DFT results

Ti6Si2S [P-62m]; r2SCAN meta-GGA; worst-axis resistivity scaling figure of merit ρ0 × λ 29.8 ×10⁻¹⁶ Ω m²
Sr6RhAu3 [P2_1/c]; r2SCAN meta-GGA; enthalpy of formation -0.5 eV per atom
AgRhS2 [P6_3/mmc]; r2SCAN meta-GGA; density of states effective mass for electrons 1.1 m_e; effective conduction band density of states (300 K) 2.8e+19 cm⁻³; energy distance from the lowest conduction band to the next 1.04 eV; hole effective mass 1.3 m_e; mh* (DOS) 6.5 m_e; NV (300 K) 4.2e+20 cm⁻³
MgS(100) grown on Ca2Sn(001); r²SCAN+rVV10; work of separation W_sep 0.612 J m⁻²; minimum distance across the interface d_min 2.90 Å; potential step due to the interface dipole -0.0233 eV
B3N2P [Imm2], +3.6% biaxial strain parallel to (100), zero out-of-plane strain; r2SCAN meta-GGA (remark: without LO-TO splitting); top zone-centre optical mode 925 1/cm
C12H10Br3N3O2 [P-1]; HSE06 hybrid DFT; theoretical minimum direct energy gap 2.02 eV; theoretical band gap including spin-orbit coupling 1.95 eV
La3CBi [Cmmm]; r²SCAN+rVV10; ⟨q_Bader⟩(La) 1.22 e; ⟨q_Bader⟩(C) -1.99 e; ⟨q_Bader⟩(Bi) -1.68 e
RbI2Br4 [Fddd]; r²SCAN+rVV10; L* value 45; a* 6; b* value 3; C* 7
TiRhIr6 [Fm-3m]; r2SCAN meta-GGA; volume 14 Å³/atom
YTe/SiGe(110) interface; r2SCAN meta-GGA; interfacial energy γ 0.36 J m⁻²
LaYSb2 [R-3m]; r²SCAN+rVV10; L* value 68; a* 0.00; b* value 0.00; C* 0.00
Hg2Zn2STe3 [Pm]; r2SCAN meta-GGA; unit cell dimension a 7.516 Å; b-axis length 4.348 Å; cell parameter along the c axis 7.635 Å; ρ_calc 6.665 g cm⁻³; mean nearest-neighbour distance 2.588 Å; ∠(a, c) of the conventional cell 109.0 degrees